DFT results

Crystal & Space group & System & Theory & Remark & Result \\
\hline
Mg2AlTaN4 & Pmn2_1 & conduction electrons & r2SCAN with spin–orbit coupling & - & (PF/τ)_max (300 K) 5.1 ×10¹⁰ W/(m K² s); (PF/τ)_max (600 K) 16 ×10¹⁰ W/(m K² s); (PF/τ)_max (900 K) 27 ×10¹⁰ W/(m K² s) \\
LuBiO4 & C2/c & p-type transport & r2SCAN with spin–orbit coupling & The undoped crystal's own electrons and holes change the coefficient by 10 μV/K or more up to 10¹⁹ per cm³ at 900 K, and the second set's often at heavier doping and lower temperature too. Those values, of which some even have their sign reversed, hang on the gap, and on giving electrons and holes the same relaxation time. r2SCAN usually makes a gap too narrow. HSE06 gives these bands a gap of 2.07 eV & (PF/τ)_max (300 K) 8.7 ×10¹⁰ W/(m K² s); (PF/τ)_max (600 K) 18 ×10¹⁰ W/(m K² s); (PF/τ)_max (900 K) 24 ×10¹⁰ W/(m K² s) \\
defect chalcopyrite HgGa2S4 & - & conduction electrons & HSE06 with spin–orbit coupling & - & (PF/τ)_max (300 K) 1.9 ×10¹⁰ W/(m K² s); (PF/τ)_max (600 K) 5.3 ×10¹⁰ W/(m K² s); (PF/τ)_max (900 K) 10 ×10¹⁰ W/(m K² s) \\
GaAl2Sb3 & Cc & electrons & HSE06 with spin–orbit coupling & - & (PF/τ)_max (300 K) 29 ×10¹⁰ W/(m K² s); (PF/τ)_max (600 K) 71 ×10¹⁰ W/(m K² s); (PF/τ)_max (900 K) 120 ×10¹⁰ W/(m K² s) \\
CuScHfSe4 & Imma & p-type transport & r2SCAN with spin–orbit coupling & The undoped crystal's own electrons and holes change the coefficient by 10 μV/K or more up to 10¹⁹ per cm³ at 300 K, up to 10²⁰ at 600 K and up to 10²⁰ at 900 K, and the second set's often at heavier doping and lower temperature too. Those values, of which some even have their sign reversed, hang on the gap, and on giving electrons and holes the same relaxation time. r2SCAN usually makes a gap too narrow. HSE06 gives these bands a gap of 0.47 eV & highest power factor normalised by the relaxation time at 300 K with a Seebeck coefficient of magnitude no less than 100 microvolts per K 4.6 ×10¹⁰ W/(m K² s); highest power factor normalised by the relaxation time at 600 K with a Seebeck coefficient of magnitude no less than 100 microvolts per K 19 ×10¹⁰ W/(m K² s) \\
InP5 & Pmc2_1 & p-type transport & r2SCAN with spin–orbit coupling & The undoped crystal's own electrons and holes change the coefficient by 10 μV/K or more up to 10¹⁸ per cm³ at 600 K and up to 10¹⁹ at 900 K, and the second set's often at heavier doping and lower temperature too. Those values hang on the gap, and on giving electrons and holes the same relaxation time. r2SCAN usually makes a gap too narrow. HSE06 gives these bands a gap of 0.90 eV & highest power factor normalised by the relaxation time at 300 K with a Seebeck coefficient of magnitude no less than 100 microvolts per K 8.4 ×10¹⁰ W/(m K² s) \\